Simulation summary

| Formula | Space group | Theory | Result |
|---|---|---|---|
| rhombohedral potassium azide | R-3m | r2SCAN+D3(BJ)-ATM | volume of the unit cell (hexagonal axes, Z = 3) 239.3 Å³; volume per atom 19.95 Å³ |
| Er2NiTe2 | P-4m2 | r²SCAN | cell volume 116.9 Å³; number of formula units Z 1; volume per atom 23.37 Å³ |
| orthorhombic Pd4CaP2 | Cmmm | r²SCAN | unit cell volume 224.1 Å³; number of atoms in the cell 14 |
| TiNi5Ge | P63/mmc | r²SCAN | unit cell volume (Z = 2) 165.2 Å³ |
| rhombohedral Mg4SeTe3 | R3m | MACE-MPA-0 (machine-learned potential) | cell volume V (hexagonal axes, 24 atoms) 777.1 Å³ |
| In | I4/mmm | r²SCAN | unit-cell volume (2 atoms) 52.70 Å³ |
| orthorhombic V2MnO5 | Cmcm | r2SCANh | cell volume V (32 atoms) 416.6 Å³; volume per atom 13.02 Å³ |
| monoclinic HgMg2Se3 | Cc | r2SCAN+rVV10 | conventional cell volume (24 atoms) 646.6 Å³ |
| beta-AuSe | C2/m | HSE06+D3(BJ) | unit cell volume 177.8 Å³; number of atoms in the cell 8; volume per atom 22.22 Å³ |
| rhombohedral GaNi2La | R-3m | r²SCAN | unit-cell volume (hexagonal axes, 12 atoms) 218.5 Å³ |
| orthorhombic CoTa3B6 | Pmmn | GGA-PBE | unit cell volume (20 atoms) 188.0 Å³ |
| tetragonal Sn6Ru4Ba | I-42m | r2SCAN+rVV10 | cell volume (Z = 2) 479.4 Å³ |
| monoclinic Ta2ScLaO8 | C2 | r²SCAN | cell volume 298.1 Å³; number of formula units Z 2 |
| CaEu2(PO4)2 | R-3m | r²SCAN | cell volume V (hexagonal axes, Z = 3) 481.6 Å³ |
| ZrCl3 | R-3c | optB86b-vdW | volume of the conventional unit cell (hexagonal axes, Z = 6) 655.9 Å³ |
| tetragonal Li8Sb2Te | I4/mmm | r²SCAN | unit-cell volume 420.2 Å³; number of atoms in the cell 22 |
| monoclinic V3InO9 | C2/c | r2SCAN+U | conventional cell volume (52 atoms) 870.5 Å³ |
| hexagonal AlScCO | P6_3mc | r²SCAN | conventional cell volume 92.80 Å³; number of atoms in the cell 8 |
| ZnPb4SSe4 | I4/m | GGA-PBEsol | cell volume 519.6 Å³; number of atoms in the cell 20 |
| tetragonal Zr3HfO8 | I-42m | SevenNet-0 (machine-learned potential) | unit cell volume 279.2 Å³; number of formula units Z 2; volume per atom 11.63 Å³ |
| monoclinic Cd3Se2S | Cc | r²SCAN | unit cell volume (Z = 4) 663.1 Å³ |
| tetragonal In4AuCuSc6 | I4/mmm | HSE | unit cell volume 507.9 Å³; number of formula units Z 2 |
| MgCeNi2P2 | P-3m1 | SevenNet-l3i5 (machine-learned potential) | cell volume V (6 atoms) 93.09 Å³ |
| rhombohedral NiCuKF6 | R-3m | r2SCAN+U | volume of the conventional unit cell (hexagonal axes, 54 atoms) 698.8 Å³; volume per atom 12.94 Å³ |
| HfNbCSi | P-3m1 | SOGGA | cell volume (Z = 2) 114.1 Å³ |
| monoclinic Pd3Au4FeMn | Cm | GGA-PBEsol | volume of the conventional unit cell 274.8 Å³; number of atoms in the cell 18; volume per atom 15.27 Å³ |
| trigonal Eu2KBr6 | P-31m | r2SCAN+rVV10 | conventional cell volume (9 atoms) 333.4 Å³; volume per atom 37.05 Å³ |
| orthorhombic Mo5Ti2Ta | Fmmm | GGA-PBEsol | unit cell volume 496.9 Å³; number of formula units Z 4 |
| rhombohedral Ca3KSbO6 | R-3c | r²SCAN | unit cell volume (hexagonal axes, 66 atoms) 905.5 Å³ |
| ReInAl2 | I4/mmm | r²SCAN | cell volume 128.8 Å³; number of formula units Z 2; volume per atom 16.09 Å³ |
| LiIn2PaS6 | R3 | r²SCAN | conventional cell volume (hexagonal axes, 30 atoms) 679.5 Å³ |
| CsRbAg6Te4 | C2/m | SCAN+rVV10 | volume of the unit cell (24 atoms) 848.6 Å³ |